Hg₂GeO₄ (Fddd, No. 70), Hg on the Ge site (Hg_{Ge}) / r²SCAN+rVV10 with HSE06 band edges (remark: further charges may be stable) / trap level Et − Ev (2-/-): 1.84 eV / trap depth Ec − Et (2-/-): 0.45 eV
low quartz (silica), B–Hf complex (B_{Si}–Hf_{Si}) / HSE06 (remark: the host may rearrange around B_Si–Hf_Si(+1)) / trap level Et − Ev (0/+): 0.35 eV / trap depth Ec − Et (0/+): 7.43 eV
Ca₃Al₃NbSi₂O₁₄ (P321, No. 150), Si-site vacancy (V_{Si}) / HSE06 / trap level Et − Ev (-/0): 2.85 eV / trap depth Ec − Et (-/0): 2.75 eV / trap level Et − Ev (2-/-): 2.96 eV / trap depth Ec − Et (2-/-): 2.63 eV / trap level Et − Ev (3-/2-): 4.03 eV / trap depth Ec − Et (3-/2-): 1.56 eV
Sr6ZrO8 (Fm-3m), F on O's site, site 24e at 0.21 0 0 / r²SCAN with HSE06 band edges (remark: further charges may be stable) / trap level Et − Ev (0/+): 4.91 eV / trap depth Ec − Et (0/+): 0.39 eV